Computed values

compound, space group, method, result
TiW8, I4/mmm, SG4, cell volume (Z = 2) 282.3 Å³; volume per atom 15.69 Å³
ZrS, P4/nmm, HSE06 hybrid DFT, cell volume (4 atoms) 70.71 Å³; volume per atom 17.68 Å³